Computed values

wurtz-stannite AgCd2GaSe4 / r2SCAN+rVV10 and r2SCAN / maximum longitudinal piezoelectric modulus e 0.27 C/m² / longitudinal d_max 6.4 pC/N / maximum shear piezoelectric response d_shear 10.9 pC/N / absolute hydrostatic piezoelectric constant dh 1.0 pC/N / highest longitudinal piezoelectric coefficient g 69.1 mV m/N / highest thickness coupling coefficient k_t² 0.9 %